DFT results

r2SCAN+D3(BJ) predicts that Hf$_{4}$VS$_{8}$Se$_{2}$ [Cm] (remark: another spin order may be lower) has a net magnetic moment of 1.00 μB per formula unit. r2SCAN+U predicts that Fe$_{5}$V$_{14}$O$_{32}$ [P1] has a net magnetic moment of 9.89 μB per formula unit. r2SCAN+rVV10 predicts that PbIn$_{2}$O$_{4}$ [Pnma] has a net magnetic moment of 0.00 μB per formula unit. r²SCAN gives Fe$_{2}$ZrIn [Pmma] a net magnetic moment of 0.00 μB per formula unit. r²SCAN predicts that Ti$_{3}$WN$_{4}$ [Pm-3m] has a net magnetic moment of 0.00 μB per formula unit. r2SCAN+rVV10 predicts that Cs$_{3}$NpCl$_{6}$ [C2/m] has a net magnetic moment of 4.0 μB per formula unit. r2SCAN+rVV10 predicts that Hg$_{5}$GaP$_{2}$O [P4/nmm] has a net magnetic moment of 0.00 μB per formula unit. r²SCAN gives Y5Ge2Bi [I4/mcm] a net magnetic moment of 1.89 μB per formula unit.